At the r2SCAN+rVV10 level, HgPu2Br6 (C2/m) shows an absolute local spin moment on Pu including SOC of 4.64 Bohr magnetons.